DFT results

Crystal & Symmetry & Theory & Result \\
\hline
KTlH$_{2}$Br$_{4}$ & I422 & PBEsol & unit cell volume 430.1 Å³; number of formula units Z 2; volume per atom 26.88 Å³ \\
CsGaPH & P3m1 & rMS-RPBEl & unit cell volume (Z = 1) 97.31 Å³ \\